AM05 predicts that cubic AlP has a volume of the unit cell of 165.8 Å³ and a number of formula units Z of 4.
MACE-MPA-0 (machine-learned potential) predicts that wurtzite SnC has a volume of the unit cell of 65.23 Å³ and a number of atoms in the cell of 4.